compound & symmetry & theory & Sommerfeld coefficient γ [mJ/(mol K²)] \\
\hline
AlGaMn & Amm2 & PBEsol+DMFT & 21.324 \\
D019 Al$_3$Ti & - & PBEsol+DMFT & 6.260 \\